{"formula": "ScSn(101) slab", "sg": "Cmcm, #63", "xc": "DFT (r2SCAN)", "surface energy per unit area [J/m^2]": 0.85}
{"formula": "ZrPd2Ag", "sg": "Pmmn, #59", "xc": "DFT (r2SCAN)", "elastic stiffness constant C44 [GPa]": 54.7, "elastic stiffness constant C55 [GPa]": 33.1, "elastic stiffness constant C66 [GPa]": 45.0}